First-principles data

r2SCAN meta-GGA gives rock-salt ScS (Fm-3m) a r2SCAN square-wire resistivity ρ (w = 8 nm, T = 300 K) of 38.2 μΩ cm. r2SCAN meta-GGA predicts that Hf₃Te₂ (I4/mmm) has a r2SCAN square-wire resistivity ρ (w = 8 nm, T = 300 K) of 60.5 μΩ cm.